1. VTa2O6 [P-31m]: r²SCAN+U (remark: has imaginary modes; without LO-TO splitting) ω_max(Γ) 735 cm-1